{"compound": "double perovskite FeIrLa2O6", "system": "start: r²SCAN", "method": "G₀W₀@r2SCAN", "Eg (G0W0/r2SCAN) [eV]": 1.61, "minimum direct quasiparticle gap within a single spin channel (G_0W_0, r²SCAN starting point) [eV]": 1.66, "spin splitting of the conduction band edge (r2SCAN+G0W0) [eV]": 0.00, "valence band edge spin splitting (G0W0 on r2SCAN) [eV]": 0.00}